r2SCAN gives Ca4P2Se (Pbam) a density of 2.65 g cm⁻³, a decomposition energy (negative if stable) of 103 meV per atom and a cohesive energy E_c of 4.03 eV atom⁻¹. r²SCAN + spin-orbit coupling predicts that LaZn2PN4 (#121) has a spin-orbit-induced spin splitting in the valence band of 0.00 meV and a conduction-electron spin splitting of 0.00 meV. WC gives CaLa2MnO6 (R-3) a volume of 12.8 Å3/atom. r2SCAN gives La6Ge3N2 (#139) an elastic stiffness constant C11 of 102 GPa, an elastic stiffness constant C12 of 54.6 GPa, an elastic stiffness constant C13 of 34.1 GPa, an elastic stiffness constant C33 of 120 GPa, an elastic stiffness constant C44 of 20.6 GPa and an elastic stiffness constant C66 of 46.7 GPa. r2SCAN gives a neutral missing Si atom in ordered TiGe0.5Si0.5 (#38) (Si-rich) a formation energy before geometry optimization of 2.46 eV. SevenNet-l3i5 (machine-learned potential) predicts that the barium nickel oxide Ba2NiO4 (#227) has a modulus of rigidity (Hill average) of 26.89 GPa, an E_Hill of 72.36 GPa, a stiffness matrix element C11 of 123.3 GPa, a stiffness matrix element C12 of 55.61 GPa, a stiffness matrix element C44 of 23.04 GPa and a Poisson's ratio from the Hill-averaged bulk and shear moduli of 0.346. HSE06 + spin-orbit coupling predicts that Zn0.8125Mg0.1875Se/Ge on Ge(110) has an E_v(Zn0.8125Mg0.1875Se) - E_v(Ge) of -1.69 eV, a calculated band gap of Zn0.8125Mg0.1875Se of 2.50 eV and a calculated band gap of Ge of 0.716 eV. r2SCAN predicts that the barium calcium copper fluoride BaCa2CuF8 (#2) has a Pugh's ratio B/G of 2.47, a longitudinal speed of sound of 4.85 km/s, a transverse wave speed c_T of 2.48 km/s, a mean sound velocity v_m of 2.78 km/s, a Debye temperature T_D of 336 K and a minimum lattice thermal conductivity of 0.90 W/m·K.